zinc-blende mercury(II) telluride by PET-OMat-S (machine-learned potential) => volume of the unit cell 296.6 Å³, number of formula units Z 4
Pb2MoO5 (lead oxymolybdate) (space group I4mm, No. 107) by vdW-DF-C09 => volume of the unit cell 274.7 Å³, number of formula units Z 2
CoGe2 (cobalt digermanide) (space group Cmce, No. 64) by HISS => volume of the unit cell (Z = 8) 325.2 Å³
Nb8Co8PbSr15O48 (space group F-43m, No. 216) by r2SCAN+U => volume of the unit cell 3760 Å³, number of atoms in the cell 320
C14 Laves phase Na2Ba (space group P63/mmc) by DFT-r2SCAN => volume of the unit cell 565.3 Å³, number of formula units Z 4, volume per atom 47.11 Å³
Sr2AlNbO6 (space group P4/mmm) by PET-OMAD-S (machine-learned potential) => volume of the unit cell 119.2 Å³, number of formula units Z 1
Ti2PbF10 (space group P-1, No. 2) by DFT-r2SCAN => volume of the unit cell 176.7 Å³, number of atoms in the cell 13
TiAs (space group P63/mmc) by DFT-r2SCAN => volume of the unit cell 138.2 Å³, number of atoms in the cell 8, volume per atom 17.28 Å³
InBAl4N6 (space group P3m1) by DFT-PBEsol => volume of the unit cell (12 atoms) 126.2 Å³, volume per atom 10.52 Å³
U3PtTl2O12 (space group R-3m, No. 166) by DFT-r2SCAN => volume of the unit cell (hexagonal axes, Z = 3) 972.0 Å³, volume per atom 18.00 Å³
Ta5Zn (space group P2/m) by PET-OMat-S (machine-learned potential) => volume of the unit cell 105.8 Å³, number of atoms in the cell 6
ZrSc2O (space group P6_3/mmc, No. 194) by DFT (LDA) => volume of the unit cell 130.3 Å³, number of formula units Z 2
WNi3 (space group Pm-3m) by OFR2 => volume of the unit cell 46.75 Å³, number of atoms in the cell 4, volume per atom 11.69 Å³
PdPt2Cr (space group P4/mmm, No. 123) by DFT-PBEsol => volume of the unit cell 57.09 Å³, number of atoms in the cell 4
cubic perovskite CaSnO3 (space group Pm-3m) by revPBE => volume of the unit cell (5 atoms) 68.00 Å³
TaCaBa2O6 (space group C2/m, No. 12) by DFT-r2SCAN => volume of the unit cell 307.6 Å³, number of atoms in the cell 20